With HSE06 + spin-orbit coupling, we obtain for electron transport in LaMoO5 in #14 a thermopower at 900 K for a doping level of 1e+18 cm⁻³ of -760 μV/K, a thermopower at 900 K for a doping level of 1e+19 cm⁻³ of -562 μV/K, a thermopower at 900 K for a doping level of 1e+20 cm⁻³ of -364 μV/K and a thermopower at 900 K for a doping level of 1e+21 cm⁻³ of -169 μV/K.
With DFT (r2SCAN), we obtain for Hf(SO4)2 (hafnium disulfate) in #62 a G of 45 GPa and a modulus of elasticity in tension of 116 GPa.